| formula | symmetry | theory | remark | result |
|---|---|---|---|---|
| Na₂PtC₂ | P3̄m1 | HSE06+SOC | - | electrical conductivity per relaxation time σ/τ of the undoped material at room temperature 2.9e-05 ×10¹⁸ per Ω m s; electrical conductivity per relaxation time σ/τ of the undoped material at 600 K 0.037 ×10¹⁸ per Ω m s; electrical conductivity per relaxation time σ/τ of the undoped material at 900 K 0.51 ×10¹⁸ per Ω m s |
| LaCuMgSe₃ | P2₁/m | HSE06+SOC | - | intrinsic σ/τ along the most conductive axis at 900 K 0.00092 ×10¹⁸ per Ω m s; undoped σ/τ along the second-best conducting axis at 900 K 0.00069 ×10¹⁸ per Ω m s; relaxation-time-normalized conductivity at 900 K (undoped, third-highest principal value) 0.00018 ×10¹⁸ per Ω m s |
| beta-K₂Te₂ | - | r2SCAN+SOC | The undoped crystal's own electrons and holes change the coefficient by 10 μV/K or more up to 10¹⁹ per cm³ at 900 K, and the second set's often at heavier doping and lower temperature too. Those values hang on the gap, and on giving electrons and holes the same relaxation time. r2SCAN usually makes a gap too narrow. HSE06 gives these bands a gap of 1.19 eV | a-axis electrical conductivity per relaxation time σ/τ of the undoped material at 600 K 0.0020 ×10¹⁸ per Ω m s; a-axis electrical conductivity per relaxation time σ/τ of the undoped material at 900 K 0.036 ×10¹⁸ per Ω m s; intrinsic electrical conductivity in the c direction divided by the relaxation time at 600 K 0.0032 ×10¹⁸ per Ω m s |
| Ti₂CS | P6₃/mmc | r2SCAN+SOC | The undoped crystal's own electrons and holes change the coefficient by 10 μV/K or more up to 10²¹ per cm³ at 300 K, up to 10²¹ at 600 K and up to 10²¹ at 900 K, and the second set's often at heavier doping and lower temperature too. Those values, of which some even have their sign reversed, hang on the overlap, and on giving electrons and holes the same relaxation time. r2SCAN can close a real gap | electrical conductivity per relaxation time σ/τ of the undoped material at room temperature 140 ×10¹⁸ per Ω m s; electrical conductivity per relaxation time σ/τ of the undoped material at 600 K 150 ×10¹⁸ per Ω m s; electrical conductivity per relaxation time σ/τ of the undoped material at 900 K 170 ×10¹⁸ per Ω m s |